LaCo₂Ge₂ (I4/mmm) (in the unit cell of LaAu₂Ge₂) was studied in DFT (r2SCAN), where its magnetic moment equals 0.56 μB/atom.

Os₂Fe₄GaSn (Amm2) ((010)-plane biaxial strain: -2.4%) was studied in DFT (PBEsol), where its magnetic moment equals 1.15 μB/atom.